Computed values

Within HSE06 + SOC, free carriers (electrons) in ordered ZnTe<sub>0.5</sub>S<sub>0.5</sub> (space group Cm, no. 8) is found to have a thermopower S with 1e+18 carriers/cm³ at 600 K of -355 μV K⁻¹, a thermopower S with 1e+19 carriers/cm³ at 600 K of -171 μV K⁻¹ and a thermopower S with 1e+20 carriers/cm³ at 600 K of -60 μV K⁻¹.
Within r2SCAN + SOC, electrons in Zn3V2O8 (space group Cmce) is found to have a thermopower S with 1e+18 carriers/cm³ at 600 K of -803 μV K⁻¹, a thermopower S with 1e+19 carriers/cm³ at 600 K of -605 μV K⁻¹, a thermopower S with 1e+20 carriers/cm³ at 600 K of -406 μV K⁻¹ and a thermopower S with 1e+21 carriers/cm³ at 600 K of -210 μV K⁻¹.
Free carriers (electrons) in ordered Ag<sub>2</sub>Te<sub>0.75</sub>Se<sub>0.25</sub> (space group P1, no. 1) was studied in HSE06 + SOC, where its thermopower S with 1e+18 carriers/cm³ at 600 K equals -374 μV K⁻¹, its thermopower S with 1e+19 carriers/cm³ at 600 K equals -194 μV K⁻¹ and its thermopower S with 1e+20 carriers/cm³ at 600 K equals -62 μV K⁻¹.
Holes in Ba3GeO5 (space group P-43m) was studied in r2SCAN + SOC, where its thermopower S with 1e+18 carriers/cm³ at 600 K equals 827 μV K⁻¹, its thermopower S with 1e+19 carriers/cm³ at 600 K equals 628 μV K⁻¹, its thermopower S with 1e+20 carriers/cm³ at 600 K equals 430 μV K⁻¹ and its thermopower S with 1e+21 carriers/cm³ at 600 K equals 230 μV K⁻¹.
Holes in KLi<sub>3</sub>PbO<sub>4</sub> (space group P-1, no. 2) was studied in r2SCAN + SOC (remark: The holes are so heavy that they may hop rather than move in bands, which the calculation assumes), where its thermopower S with 1e+18 carriers/cm³ at 600 K equals 832 μV K⁻¹, its thermopower S with 1e+19 carriers/cm³ at 600 K equals 633 μV K⁻¹, its thermopower S with 1e+20 carriers/cm³ at 600 K equals 435 μV K⁻¹ and its thermopower S with 1e+21 carriers/cm³ at 600 K equals 238 μV K⁻¹.
Within r2SCAN + SOC, free carriers (electrons) in TaSbO<sub>4</sub> (space group Pnna, no. 52) is found to have a thermopower S with 1e+18 carriers/cm³ at 600 K of -746 μV K⁻¹, a thermopower S with 1e+19 carriers/cm³ at 600 K of -547 μV K⁻¹, a thermopower S with 1e+20 carriers/cm³ at 600 K of -350 μV K⁻¹ and a thermopower S with 1e+21 carriers/cm³ at 600 K of -160 μV K⁻¹.
Within r2SCAN + SOC, free carriers (electrons) in C<sub>2</sub>H<sub>6</sub>Ag<sub>2</sub>N<sub>12</sub> (space group C2/c, no. 15) (remark: The undoped crystal's own electrons and holes change the coefficient by 10 μV/K or more up to 10¹⁹ per cm³ at 600 K and up to 10²⁰ at 900 K, and the second set's often at heavier doping and lower temperature too. Those values, of which some even have their sign reversed, hang on the gap, and on giving electrons and holes the same relaxation time. r2SCAN usually makes a gap too narrow. HSE06 gives these bands a gap of 1.70 eV; The electrons are so heavy that they may hop rather than move in bands, which the calculation assumes) is found to have a thermopower S with 1e+19 carriers/cm³ at 600 K of -549 μV K⁻¹, a thermopower S with 1e+20 carriers/cm³ at 600 K of -367 μV K⁻¹ and a thermopower S with 1e+21 carriers/cm³ at 600 K of -161 μV K⁻¹.
Within HSE06 + SOC, free carriers (electrons) in CsAg<sub>3</sub>S<sub>2</sub> (space group C2/m, no. 12) is found to have a thermopower S with 1e+18 carriers/cm³ at 600 K of -425 μV K⁻¹, a thermopower S with 1e+19 carriers/cm³ at 600 K of -234 μV K⁻¹ and a thermopower S with 1e+20 carriers/cm³ at 600 K of -86 μV K⁻¹.